Q: What does DFT-r2SCAN give for TiCo5Ga2 [I4/mmm, No. 139]?
A: The Ti-3d N(EF) per eV per Ti atom is 0.48, the Co-3d N(EF) per eV per Co atom is 0.38, the Ga-4s N(EF) per eV per Ga atom is 0.029 and the Ga-4p N(EF) per eV per Ga atom is 0.13.

Task: estimate the DFT-r2SCAN result for La2IrPt3As4 [P-4m2, No. 115].
Answer: La-5d N(EF) per eV per La atom 0.24, La-4f N(EF) per eV per La atom 0.052, Ir-5d N(EF) per eV per Ir atom 0.88, Pt-5d N(EF) per eV per Pt atom 0.20, As-4s N(EF) per eV per As atom 0.026 and As-4p N(EF) per eV per As atom 0.17

Q: What does DFT-r2SCAN give for Y2Rh5Ga4 [Fmmm]?
A: The Y-4d N(EF) per eV per Y atom is 0.47, the Rh-4d N(EF) per eV per Rh atom is 0.43, the Ga-4s N(EF) per eV per Ga atom is 0.044 and the Ga-4p N(EF) per eV per Ga atom is 0.32.

Task: estimate the DFT-r2SCAN result for shandite-type Ni3Pb2Se2.
Answer: Ni-3d N(EF) per eV per Ni atom 0.74, Pb-6s N(EF) per eV per Pb atom 0.075, Pb-6p N(EF) per eV per Pb atom 0.16 and Se-4p N(EF) per eV per Se atom 0.24

Q: What does r2SCAN+rVV10 give for SnBiSb [P3m1, No. 156]?
A: The Sn-5s N(EF) per eV per Sn atom is 0.067, the Sn-5p N(EF) per eV per Sn atom is 0.44, the Bi-6s N(EF) per eV per Bi atom is 0.035, the Bi-6p N(EF) per eV per Bi atom is 0.57, the Sb-5s N(EF) per eV per Sb atom is 0.065 and the Sb-5p N(EF) per eV per Sb atom is 0.36.

Task: estimate the DFT-r2SCAN result for Ti6CuP2 [P-62m].
Answer: Ti-3d N(EF) per eV per Ti atom 0.92, Cu-3d N(EF) per eV per Cu atom 0.18 and P-3p N(EF) per eV per P atom 0.059

Task: estimate the DFT-r2SCAN result for BaIrAl2 [R3m, No. 160].
Answer: Ba-5d N(EF) per eV per Ba atom 0.41, Ir-5d N(EF) per eV per Ir atom 0.33 and Al-3p N(EF) per eV per Al atom 0.36

Task: estimate the DFT-r2SCAN result for HfTa2Ru3 [Cmmm].
Answer: Hf-5d N(EF) per eV per Hf atom 0.35, Ta-5d N(EF) per eV per Ta atom 0.94 and Ru-4d N(EF) per eV per Ru atom 0.72

Q: What does DFT-r2SCAN give for Ba3Au4Zn7 [C2/m, No. 12]?
A: The Ba-5d N(EF) per eV per Ba atom is 0.67, the Au-5d N(EF) per eV per Au atom is 0.049 and the Zn-3d N(EF) per eV per Zn atom is 0.005.

Task: estimate the DFT-r2SCAN result for La5InGe2 [I4/mcm].
Answer: La-5d N(EF) per eV per La atom 0.97, La-4f N(EF) per eV per La atom 0.085, In-5s N(EF) per eV per In atom 0.012, In-5p N(EF) per eV per In atom 0.36, Ge-4s N(EF) per eV per Ge atom 0.020 and Ge-4p N(EF) per eV per Ge atom 0.22

Task: estimate the DFT-r2SCAN result for Ni4Rh4Zn [I4/mmm, No. 139].
Answer: Ni-3d N(EF) per eV per Ni atom 0.75, Rh-4d N(EF) per eV per Rh atom 0.72 and Zn-3d N(EF) per eV per Zn atom 0.014

Task: estimate the DFT-r2SCAN result for Ta6MnIn [Pm-3, No. 200].
Answer: Ta-5d N(EF) per eV per Ta atom 0.65, Mn-3d N(EF) per eV per Mn atom 0.31, In-5s N(EF) per eV per In atom 0.023 and In-5p N(EF) per eV per In atom 0.12

Q: What does DFT-r2SCAN give for Fe5Co6Si [Immm, No. 71]?
A: The Fe-3d N(EF) per eV per Fe atom is 0.31, the Co-3d N(EF) per eV per Co atom is 0.14 and the Si-3p N(EF) per eV per Si atom is 0.23.

Task: estimate the DFT-r2SCAN result for TiPd6Zn5 [P2/m, No. 10].
Answer: Ti-3d N(EF) per eV per Ti atom 1.46, Pd-4d N(EF) per eV per Pd atom 0.15 and Zn-3d N(EF) per eV per Zn atom 0.006

Task: estimate the DFT-r2SCAN result for SrRh2PdGa4 [R-3m, No. 166].
Answer: Sr-4d N(EF) per eV per Sr atom 0.42, Rh-4d N(EF) per eV per Rh atom 0.54, Pd-4d N(EF) per eV per Pd atom 0.21, Ga-4s N(EF) per eV per Ga atom 0.039 and Ga-4p N(EF) per eV per Ga atom 0.33

Task: estimate the DFT-r2SCAN result for Ta3Nb2Au [P4/mmm, No. 123].
Answer: Ta-5d N(EF) per eV per Ta atom 0.84, Nb-4d N(EF) per eV per Nb atom 0.71 and Au-5d N(EF) per eV per Au atom 0.18

Q: What does DFT-r2SCAN give for ScMgNiRu [F-43m, No. 216]?
A: The Sc-3d N(EF) per eV per Sc atom is 0.40, the Ni-3d N(EF) per eV per Ni atom is 0.46 and the Ru-4d N(EF) per eV per Ru atom is 0.76.

Task: estimate the DFT-r2SCAN result for Re2P [Pnma].
Answer: Re-5d N(EF) per eV per Re atom 0.55 and P-3p N(EF) per eV per P atom 0.079

Q: What does DFT-r2SCAN give for HfRhGa2 [Cmcm, No. 63]?
A: The Hf-5d N(EF) per eV per Hf atom is 0.70, the Rh-4d N(EF) per eV per Rh atom is 0.39, the Ga-4s N(EF) per eV per Ga atom is 0.016 and the Ga-4p N(EF) per eV per Ga atom is 0.18.

Task: estimate the DFT-r2SCAN result for Zr4CoSi [P4/mcc, No. 124].
Answer: Zr-4d N(EF) per eV per Zr atom 0.93, Co-3d N(EF) per eV per Co atom 0.75 and Si-3p N(EF) per eV per Si atom 0.18

Q: What does DFT-r2SCAN give for YSc2Hf [C2/m, No. 12]?
A: The Y-4d N(EF) per eV per Y atom is 0.97, the Sc-3d N(EF) per eV per Sc atom is 0.83 and the Hf-5d N(EF) per eV per Hf atom is 0.75.

Q: What does DFT-r2SCAN give for Y3Fe2Ni7 [R-3m, No. 166]?
A: The Y-4d N(EF) per eV per Y atom is 0.43, the Fe-3d N(EF) per eV per Fe atom is 0.82 and the Ni-3d N(EF) per eV per Ni atom is 0.47.

Task: estimate the r2SCAN+rVV10 result for Y2InBi [Cmcm, No. 63].
Answer: Y-4d N(EF) per eV per Y atom 0.75, In-5s N(EF) per eV per In atom 0.015, In-5p N(EF) per eV per In atom 0.27, Bi-6s N(EF) per eV per Bi atom 0.001 and Bi-6p N(EF) per eV per Bi atom 0.063

Task: estimate the DFT-r2SCAN result for TiIrPdAl [F-43m, No. 216].
Answer: Ti-3d N(EF) per eV per Ti atom 0.97, Ir-5d N(EF) per eV per Ir atom 0.42, Pd-4d N(EF) per eV per Pd atom 0.42 and Al-3p N(EF) per eV per Al atom 0.32